Calculated properties

amorphous Al0.8B0.2O1.5 / r²SCAN+rVV10 (remark: a learned potential made the glass; this method failed its lab check; its conductivities tend to be low) / Allen-Feldman thermal conductivity (100 K) 0.524 W/(m K) / Allen-Feldman thermal conductivity (150 K) 0.826 W/(m K) / Allen-Feldman thermal conductivity (200 K) 1.06 W/(m K) / Allen-Feldman thermal conductivity (250 K) 1.24 W/(m K) / Allen-Feldman thermal conductivity (400 K) 1.53 W/(m K) / Allen-Feldman thermal conductivity (500 K) 1.63 W/(m K)